Computed values

In₄AlN₅ (No. 4) by r²SCAN -> unit cell volume (20 atoms) 287.4 Å³, volume per atom 14.37 Å³